| compound | space group | case | theory | remark | average electron effective mass [mₑ] |
|---|---|---|---|---|---|
| Li2FeCr(PO4)2 | P21/m | - | r2SCAN+U | - | 8.20 |
| BaAtF | P4/nmm, tetragonal | - | r2SCAN+rVV10 | - | 0.47 |
| Ba$_{4}$HfRu$_{3}$O$_{12}$ | R$\bar{3}$m, rhombohedral | - | r2SCAN | - | 4.50 |
| Rb$_{2}$K$_{2}$HgP$_{2}$ | R$\bar{3}$m, rhombohedral | - | r2SCAN+rVV10 | - | 0.32 |
| SrNi$_{2}$S$_{3}$ | P4$_{1}$2$_{1}$2, tetragonal | - | r2SCAN | - | 1.20 |
| KMgBi | P4/nmm, tetragonal | - | r2SCAN+rVV10 | - | 0.11 |
| Ra$_{2}$NpCmO$_{6}$ | C2/m, monoclinic | - | r2SCAN | - | 5.80 |
| Si$_{2}$BP | I$\bar{4}$2d, tetragonal | - | r2SCAN | - | 0.32 |
| ordered YSc$_{0.5}$Ga$_{0.5}$N$_{2}$ | Pmmm, orthorhombic | - | LDA | - | 0.16 |
| NiPtBr$_{6}$ | R$\bar{3}$, rhombohedral | - | HSE06 | not the ground state | 1.27 |
| Cd3NpO6 | R-3 | - | r2SCAN | - | 25.00 |
| LaRhH6 | R-3m | - | PBEsol | doubtful | 0.53 |
| BaTa$_{2}$Se$_{2}$S$_{4}$ | Cm, monoclinic | at a pressure of 2 GPa | PBEsol | doubtful | 1.16 |
| Cs$_{3}$PrY$_{2}$Se$_{6}$ | C2/m, monoclinic | - | r2SCAN+rVV10 | - | 0.49 |
| Al2CTe | I-42d | - | r2SCAN | - | 0.31 |
| BaSb$_{2}$O$_{4}$ | R$\bar{3}$m, rhombohedral | - | rMGGAC | - | 1.51 |
| ordered Ba$_{0.5}$Sr$_{0.5}$ZrO$_{3}$ | Imm2, orthorhombic | uniaxial [100] strain of +1% | r2SCAN | - | 0.68 |
| RbAgCoBr$_{5}$ | C2/c, monoclinic | - | r2SCAN+U+rVV10 | - | 1.10 |
| ordered Sc$_{0.5}$Ga$_{0.5}$N | P3m1, trigonal | at a pressure of 3 GPa | mBJ | - | 0.29 |
| KBa$_{3}$IrO$_{6}$ | R$\bar{3}$c, rhombohedral | - | r2SCAN | - | 17.00 |
| GdI$_{4}$ | C2/m, monoclinic | - | r2SCAN+rVV10 | - | 1.40 |
| LiAmTi$_{2}$O$_{6}$ | Pmc2$_{1}$, orthorhombic | - | r2SCAN | - | 9.50 |
| Si$_{6}$H$_{12}$N$_{3}$OP | R3m, rhombohedral | - | r2SCAN+D3(BJ) | - | 0.71 |
| CuFeICl$_{3}$ | P1, triclinic | - | r2SCAN+U+rVV10 | - | 10.00 |